TaAsO6Te (P2_1) | r2SCAN+rVV10 | bulk modulus: 44 GPa
RhRb2Cl2F4 (I4/mmm) | r2SCAN | computed lowest direct bandgap: 0.43 eV
hafnium zirconium nitride Hf3ZrN3 (I-43m) | r2SCAN | atomic volume: 13.4 A^3/atom
intermetallic DyV2Ga4 (I4/mmm) | PBEsol+DMFT at 600 K with a fixed double counting, paramagnetic (remark: 4f levels left out; 4f moments left out) | band gap of the paramagnetic state from DMFT: 0.0 eV | DMFT mass enhancement: 1.42 | γ_DMFT per f.u.: 13.6 mJ/(mol K²) | maximum DMFT instantaneous local moment √⟨m_z²⟩: 1.98 μB | largest persistent on-site moment along one axis in the paramagnetic DMFT solution: 0.45 μB
In2Cu2S3Te (C2), shear strain of +2.4% between the [100] and [010] directions | r2SCAN | wavenumber of the lowest-lying optical phonon at the Brillouin zone centre (negative if imaginary): 65.08 cm⁻¹
hafnium zirconium nickel antimonide HfZr2Ni4Sb4 (I-42m) | r2SCAN | highest LO frequency of the IR-active modes: 255 cm⁻¹
Al2InAs2Sb (Pm) | PBEsol | S-wave velocity of the polycrystalline material: 2.574 km s⁻¹ | elastic Debye temperature θD: 287.0 K
uranium nitride chloride (UNCl) (C2/m) | r2SCAN+rVV10 | U-site μ_spin magnitude (incl. SOC): 1.45 μB | total spin magnetization with SOC: 1.87 μB per formula unit
K3YB2O6 (Pnnm), temp. 300 K | r2SCAN | κ_lat: 1.1 W/(m K) | isotope-pure lattice thermal conductivity (LTC): 1.1 W/(m K) | heat capacity at constant volume (Cv): 2.04 MJ/(m³ K)
monoclinic zirconium oxide, Sc–Sc defect pair (Sc_Zr–Sc_Zr) | HSE06 | metastable acceptor level (-/0) above Ev: 1.60 eV | metastable acceptor level (-/0) below Ec: 3.61 eV | metastable double acceptor level (2-/-) above Ev: 0.94 eV | metastable double acceptor level (2-/-) below Ec: 4.27 eV
potassium sodium manganese bromide K2NaMnBr5 (Cmc2_1) | r2SCAN+U+rVV10 | atomic volume: 29.7 A^3/atom
Ta2WSiC4 (P3m1) | PBEsol (remark: without LO-TO splitting) | maximum zone-center phonon frequency (no LO-TO splitting): 727 cm⁻¹
Rb4PoS (R-3m) | r2SCAN+rVV10 | mn* parallel to the (001) plane: 0.31 m0 | electron effective mass along [001]: 0.30 m0
Sr6CdSnB6O18 (R-3) | r2SCAN shifted to the HSE06 gap | energy at which direct absorption first reaches 1 per micrometre: 6.22 eV | computed onset–gap separation (E_onset − E_gap): 0.65 eV | energy at which direct absorption first reaches 10 per micrometre: 6.94 eV | α_dir(589 nm): 0.00 per μm | limiting efficiency of a 0.5-micrometre-thick solar cell based on the direct absorption spectrum: 0.0 %
CdCu2SiTe3S (Cm) | PBEsol | hole effective mass (harmonic mean over directions): 0.165 m0 | G_Hill: 24.29 GPa | E_VRH: 64.41 GPa | highest Γ-point phonon frequency of the simulation cell: 427.6 cm⁻¹ | mixing energy relative to Cu2CdSiS4 and Cu2CdSiTe4 in the I-42m structure: 24.18 meV atom⁻¹ | VRH Poisson's ratio: 0.326
Al3PAsSb (Cm) | PBEsol | wavenumber of the lowest-lying optical phonon at the Brillouin zone centre (negative if imaginary): 72.92 cm⁻¹
V4CNS2 (P-3m1) | r2SCAN | computed bandgap: 0.00 eV
C10H10Na2O8S2 (P2_1/c) | r2SCAN+rVV10 | stiffness coefficient c46: -4.4 GPa
strontium gallium tantalum oxide SrGaTaO5 (C2/c), N replacing O (N_O), Wyckoff position 8f (0.1, 0.2, 0.6) | r2SCAN with HSE06 band edges | no-phonon line energy for electron trapping by the defect in charge state 0: 3.23 eV | E_rel (e⁻ capture at q = 0): 1.39 eV | average phonon energy for electron capture in charge state 0: 55 meV | Huang–Rhys factor S (lower bound, electron capture, q = 0): 25.6 | classical barrier height Eb for radiationless electron capture at defect charge 0: 0.61 eV | peak photon energy emitted if electron capture by the 0 charge state is radiative: 1.84 eV
RbGeNbS5 (P-1) | r2SCAN+rVV10 | formation energy relative to the convex hull: 17 meV atom⁻¹ | atomisation energy per atom: 4.36 eV/atom | ρ: 3.42 g/cm³
Ca2Mg(PO4)2·2H2O (P-1) | r2SCAN shifted to the HSE06 gap | energy at which direct absorption first reaches 1 per micrometre: 8.22 eV | computed onset–gap separation (E_onset − E_gap): 0.74 eV | energy at which direct absorption first reaches 10 per micrometre: 8.90 eV | α_dir(589 nm): 0.00 per μm | limiting efficiency of a 0.5-micrometre-thick solar cell based on the direct absorption spectrum: 0.0 %
SnN2S2 (C2/m), holes | HSE06+SOC | maximum power factor divided by relaxation time at 600 K: 61 ×10¹⁰ W/(m K² s) | maximum power factor divided by relaxation time at 900 K: 72 ×10¹⁰ W/(m K² s)
intermetallic Li2Au6Ga (P4_2/mnm) | Meep, on r2SCAN | polarization extinction ratio (PER) of the wire grid at 365 nm: 18.3 dB | wire grid polarizer transmission (365 nm): 62 %
intermetallic Mg2Ga (P-62c) | r2SCAN | ρ: 3.33 g/cm³ | formation energy ΔEcp relative to the most competing phases: -3 meV atom⁻¹ | atomisation energy per atom: 2.24 eV/atom | density of states at the Fermi energy: 0.29 per eV per atom; vs experimental value: density = 3.25 g/cm³ (single crystal, X-ray density)
U3MnSb5 (P63/mcm) | r2SCAN | partial DOS of U 6d states at EF per eV and U atom: 0.18 | partial DOS of U 5f states at EF per eV and U atom: 0.88 | partial DOS of Mn 3d states at EF per eV and Mn atom: 0.14 | partial DOS of Sb 5s states at EF per eV and Sb atom: 0.016 | partial DOS of Sb 5p states at EF per eV and Sb atom: 0.25
CaLaCrWO6 (Pc) | r2SCAN+U | La 5d electron count per atom (filled states): 1.2 | occupied La 5d band center relative to the valence band maximum: -5.05 eV | La 4f electron count per atom (filled states): 0.2 | occupied La 4f band center relative to the valence band maximum: -3.81 eV | Cr 3d electron count per atom (filled states): 4.1 | occupied Cr 3d band center relative to the valence band maximum: -3.56 eV
Ni2MnV3P6O24 (P1) | r2SCAN+U | modulus of elasticity in shear: 53.4 GPa | Young's modulus: 143 GPa | Poisson's ratio: 0.34 | ρ: 3.50 g/cm³ | modulus of hydrostatic compression: 145 GPa | universal anisotropy index A^U: 0.71
Ca3MoO6 (P21/c), electrons | HSE06+SOC | Seebeck coefficient S at T = 300 K and doping concentration 1e+18 cm⁻³: -556 μV K⁻¹ | Seebeck coefficient S at T = 300 K and doping concentration 1e+19 cm⁻³: -361 μV K⁻¹ | Seebeck coefficient S at T = 300 K and doping concentration 1e+20 cm⁻³: -193 μV K⁻¹ | Seebeck coefficient S at T = 300 K and doping concentration 1e+21 cm⁻³: -92 μV K⁻¹
AgVO(AsO4) (C2/c) | r2SCAN+U | formation energy relative to the convex hull: 14 meV atom⁻¹ | ρ: 5.45 g/cm³
BiSb3O9 (P2_1/m) | r2SCAN | modulus of elasticity in shear: 84.5 GPa | Young's modulus: 211 GPa | Poisson's ratio: 0.25 | ρ: 7.22 g/cm³ | modulus of hydrostatic compression: 140 GPa | universal anisotropy index A^U: 0.59
Mg3Ag7In2 (I4/mmm) | r2SCAN | modulus of elasticity in shear: 23 GPa | Young's modulus: 62 GPa
AgLaOSe (P4/nmm), temp. 300 K | r2SCAN | lattice contribution to the thermal conductivity along a within one grain of size 100 nm: 2.2 W/(m K) | phonon thermal conductivity in the b direction inside one 100 nm grain: 2.2 W/(m K) | lattice thermal conductivity κL of an individual 100 nm crystallite along the c axis: 0.45 W/(m K)